ZnRh4Sr2As3 [P-4m2] was studied in r²SCAN, where its high-energy cut-off of the phonon spectrum equals 29 meV.

Within r²SCAN, Nb5Ni4P4 [I4/m] is found to have a high-energy cut-off of the phonon spectrum of 54 meV.